First-principles data

[AM05] rhombohedral ZrCoGe₂Si₂ (space group #160): cell volume V (hexagonal axes) = 288.6 Å³, number of atoms in the cell = 18, volume per atom = 16.04 Å³
[DFT-r2SCAN] trigonal NbMoAl₁₀ (space group #149): unit cell volume (12 atoms) = 186.7 Å³
[DFT (LDA)] Hf4TiGeSi2O16 (space group P-4m2): volume of the conventional unit cell (Z = 1) = 263.7 Å³
[DFT-r2SCAN] tetragonal Nb₅As₄ (space group #87): cell volume V = 340.2 Å³, number of atoms in the cell = 18
[DFT-r2SCAN] cubic VCoSi (space group #216): unit-cell volume = 155.9 Å³, number of atoms in the cell = 12
[DFT-r2SCAN] rhombohedral Sr₂AuP (space group #160): conventional cell volume (hexagonal axes, 12 atoms) = 383.1 Å³
[DFT-PBEsol] monoclinic NbTaAl₆ (space group #12): cell volume (16 atoms) = 249.9 Å³
[DFT-PBE] wurtzite zinc(II) selenide (space group #186): unit cell volume (Z = 2) = 94.01 Å³
[OFR2] wurtzite-stannite copper cadmium germanium sulfide (space group #31): unit cell volume = 311.8 Å³, number of atoms in the cell = 16, volume per atom = 19.49 Å³
[PET-OMAD-S (machine-learned potential)] orthorhombic LiLaPbP₂ (space group #47): unit cell volume (Z = 1) = 107.6 Å³
[DFT-PBEsol] hexagonal pentatitanium trisilicide: volume of the conventional unit cell = 240.5 Å³, number of formula units Z = 2, volume per atom = 15.03 Å³
[MACE-MPA-0 (machine-learned potential)] hexagonal Ru₇Pt (space group #187): conventional cell volume (8 atoms) = 112.5 Å³
[r2SCAN+D3(BJ)] orthorhombic LuAt₃ (space group #63): volume of the conventional unit cell = 674.7 Å³, number of atoms in the cell = 16, volume per atom = 42.17 Å³
[DFT-PBE] HfTiO2 (space group P-6): volume of the unit cell = 139.5 Å³, number of formula units Z = 3
[PET-MAD-S 1.6+D3(BJ) (machine-learned potential)] CdZnSSe (space group Pmc21): unit cell volume = 187.9 Å³, number of atoms in the cell = 8
[vdW-DF2] AgCuAl4 (space group P4/mmm): volume of the conventional unit cell = 112.8 Å³, number of atoms in the cell = 6
[r2SCAN+rVV10] Hf2Ti2Al3 (space group P6/mmm): cell volume = 122.1 Å³, number of atoms in the cell = 7
[DFT-PBEsol] monoclinic Cu₂ScAlO₄ (space group #12): unit cell volume = 180.6 Å³, number of atoms in the cell = 16, volume per atom = 11.29 Å³
[PET-MAD-S 1.6 (machine-learned potential)] CaRu2Ga5 (space group C2/m): unit-cell volume (Z = 2) = 276.7 Å³
[DFT-r2SCAN] trigonal Sr₃MgGe₅O₁₄ (space group #150): unit-cell volume = 304.1 Å³, number of formula units Z = 1
[DFT (LDA)] YCu4Ag (space group F-43m): cell volume = 330.8 Å³, number of formula units Z = 4, volume per atom = 13.78 Å³
[DFT-r2SCAN] tetragonal Cu₃AsSe₄ (space group #121): cell volume (16 atoms) = 342.5 Å³
[vdW-DF-cx] Mg2PBr (space group R3m): unit cell volume (hexagonal axes) = 335.0 Å³, number of atoms in the cell = 12, volume per atom = 27.92 Å³
[r2SCAN+D3(BJ)-ATM] CaMgO2 (space group P3121): unit cell volume (12 atoms) = 164.5 Å³
[r2SCAN+rVV10] rhombohedral MgZrSb₂ (space group #166): cell volume V (hexagonal axes) = 306.1 Å³, number of atoms in the cell = 12
[DFT-r2SCAN] orthorhombic Y₂Rh₂Ir₃B₄ (space group #69): unit-cell volume (44 atoms) = 600.2 Å³
[r2SCAN+rVV10] monoclinic Cu₃PSe₃S (space group #8): unit cell volume = 308.8 Å³, number of atoms in the cell = 16
[MS-B86bl] CoPtAs (space group F-43m): unit cell volume (Z = 4) = 180.2 Å³
[DFT-r2SCAN] hexagonal GdPdSn (space group #189): unit cell volume = 198.8 Å³, number of atoms in the cell = 9
[DFT-r2SCAN] cubic ScHO (space group #216): conventional cell volume (12 atoms) = 117.1 Å³
[DFT-r2SCAN] rhombohedral Na₂Mg₂NiGa₄Al₁₈Ti₂O₄₁ (space group #160): volume of the conventional unit cell (hexagonal axes) = 2100 Å³, number of formula units Z = 3, volume per atom = 10.00 Å³
[BLYP] orthorhombic BaPdSi₃ (space group #42): cell volume (20 atoms) = 435.3 Å³, volume per atom = 21.77 Å³